Computed values

Calculations on Ti4Co8Sn3Si [R-3m] with r2SCAN meta-GGA yield a unit cell volume (hexagonal axes, 48 atoms) of 640.0 Å³. Calculations on 1T-Lu2CCl2 [P-3m1] with r2SCAN+rVV10 yield a cell volume of 100.4 Å³ and a number of formula units Z of 1.